Zn2PdO4 in P4122 (evaluated at temperature T = 600 K) was studied in r2SCAN meta-GGA, where its Λ_median of heat-carrying phonons equals 110 nm, its median speed of heat-carrying phonons equals 3.1 km/s and its median phonon scattering time for heat-carrying modes equals 27 ps.

Within r2SCAN meta-GGA, IrGaSn in I4/mmm is found to have a calculated bandgap of 0.0 eV.